First-principles data

When IrMnAgO<sub>6</sub> [P-31c, no. 163] is calculated with r2SCAN, the G is 34.5 GPa, the modulus of elasticity is 93.4 GPa, the Poisson's coefficient ν is 0.35, the ρ is 7.34 g/cm3, the B is 92.3 GPa and the universal anisotropy factor A<sub>U</sub> is 4.7.